Computed values

r²SCAN+rVV10 run on monoclinic Ca6CuN (No. 12) finished: volume of the conventional unit cell (16 atoms) = 487.2 Å³, volume per atom = 30.45 Å³
revTPSS run on rock-salt NTi finished: volume of the conventional unit cell = 76.19 Å³, number of formula units Z = 4
r2SCAN run on monoclinic Cu3F7Na (No. 15) finished: volume of the conventional unit cell = 521.8 Å³, number of formula units Z = 4, volume per atom = 11.86 Å³
r2SCAN run on triclinic BiO4Zr (No. 2) finished: volume of the conventional unit cell = 318.5 Å³, number of atoms in the cell = 24
r2SCAN run on monoclinic OsTa5 (No. 12) finished: volume of the conventional unit cell (12 atoms) = 206.3 Å³
PET-OMAD-S+D3(BJ) (machine-learned potential) run on monoclinic Ga2In3P6Sc (No. 8) finished: volume of the conventional unit cell (24 atoms) = 550.5 Å³
PBEsol run on TiIrSi4 (Amm2) finished: volume of the conventional unit cell (Z = 2) = 163.2 Å³, volume per atom = 13.60 Å³
r2SCAN run on Cd2GaF7 (C2/m) finished: volume of the conventional unit cell = 249.0 Å³, number of atoms in the cell = 20, volume per atom = 12.45 Å³
PET-MAD-S 1.6 (machine-learned potential) run on orthorhombic AuBi3Cu2Mg6 (No. 71) finished: volume of the conventional unit cell = 530.9 Å³, number of formula units Z = 2
PET-OMAD-S (machine-learned potential) run on Al5N2As2Sb (R3m) finished: volume of the conventional unit cell (hexagonal axes, Z = 3) = 544.3 Å³, volume per atom = 18.14 Å³
r²SCAN+rVV10 run on LaAcS3 (Pnma) finished: volume of the conventional unit cell = 526.0 Å³, number of formula units Z = 4
SevenNet-0 (machine-learned potential) run on rhombohedral KLuS2 (No. 166) finished: volume of the conventional unit cell (hexagonal axes, 12 atoms) = 302.2 Å³, volume per atom = 25.18 Å³
PBEsol run on monoclinic RaTe2 (No. 15) finished: volume of the conventional unit cell = 499.9 Å³, number of atoms in the cell = 12
r2SCAN run on tetragonal BaCaO4Ti (No. 82) finished: volume of the conventional unit cell (Z = 2) = 251.7 Å³
r2SCAN run on rhombohedral Cd2Ga2O5 (No. 160) finished: volume of the conventional unit cell (hexagonal axes, 27 atoms) = 341.6 Å³
r²SCAN+rVV10 run on A15 Nb3Al (Pm-3n) finished: volume of the conventional unit cell = 138.4 Å³, number of formula units Z = 2, volume per atom = 17.30 Å³
r2SCAN run on Zr2Co2Zn (Immm) finished: volume of the conventional unit cell (Z = 2) = 158.3 Å³
MACE-MPA-0 (machine-learned potential) run on monoclinic ordered Ta0.5Nb0.5N (No. 8) finished: volume of the conventional unit cell = 203.9 Å³, number of atoms in the cell = 16
HSE06 run on In2O (P63mc) finished: volume of the conventional unit cell (Z = 2) = 122.3 Å³
PBEsol run on monoclinic CrNaO2 (No. 12) finished: volume of the conventional unit cell = 79.96 Å³, number of formula units Z = 2
r²SCAN+rVV10 run on tetragonal CdMgS4Si (No. 82) finished: volume of the conventional unit cell = 331.0 Å³, number of atoms in the cell = 14
r2SCAN run on FeN (P42/mmc) finished: volume of the conventional unit cell (4 atoms) = 41.28 Å³, volume per atom = 10.32 Å³
SevenNet-l3i5 (machine-learned potential) run on trigonal CGe2Si2Sn (No. 156) finished: volume of the conventional unit cell (12 atoms) = 235.7 Å³
MACE-MPA-0 (machine-learned potential) run on cubic CoCu7 (No. 225) (remark: not the ground state) finished: volume of the conventional unit cell = 380.6 Å³, number of atoms in the cell = 32